Nb4FeP [P4/mcc] was studied in r2SCAN, where its energy above hull equals 131 meV/atom, its cohesive energy equals 5.99 eV/atom, its states at Fermi level equals 0.80 per eV per atom, its unenhanced Sommerfeld coefficient equals 11.28 mJ/(mol K²) and its density equals 8.02 g/cm³.
Bi3Ni4In4Sb [P-43m] was studied in PBEsol+DMFT, where its electronic heat capacity coefficient γ equals 11.02 mJ/(mol K²).